Computed values

[r2SCAN with spin–orbit coupling] Sr2Cu2ZnO2Se2 (I4/mmm) (remark: The undoped crystal's own electrons and holes change the coefficient by 10 μV/K or more up to 10¹⁸ per cm³ at 900 K, and the second set's often at heavier doping and lower temperature too. Those values hang on the gap, and on giving electrons and holes the same relaxation time. r2SCAN usually makes a gap too narrow. HSE06 gives these bands a gap of 1.86 eV): undoped Seebeck coefficient (600 K) = -689 μV/K, undoped Seebeck coefficient (900 K) = -454 μV/K
[HSE06 with spin–orbit coupling] monoclinic Ba₂Cd₂As₃ (C2/m): undoped Seebeck coefficient (600 K) = -61 μV/K, undoped Seebeck coefficient (900 K) = -34 μV/K